DFT results

Compound  Symmetry  Case  Method  Remark  Defect magnetic moment μ in the q = -2 state [Bohr magnetons]
monoclinic HfO2  P21/c  S on O's site next to Ta on Hf's site  HSE06  some electrons of S_O–Ta_Hf(-2) may be the host's own; a level of S_O–Ta_Hf may be missing  1